{"formula": "NbP2Se6", "sg": "P1, triclinic", "xc": "r2SCAN+rVV10", "shortest P–Se distance [Å]": 2.17, "shortest Nb–Se distance [Å]": 2.55}
{"formula": "Ag3Au", "sg": "I4/mmm, tetragonal", "xc": "r2SCAN", "smallest silver–silver separation d_min [Å]": 2.90, "shortest Ag–Au distance [Å]": 2.90}